DFT results

When bulk Janus 3R-MoSeS (at 300 K) is calculated with r2SCAN+rVV10, the median heat-carrier MFP is 140 nm, the thermal-conductivity-weighted median phonon group velocity is 3.2 km/s and the median lifetime of heat-carrying phonons is 32 ps.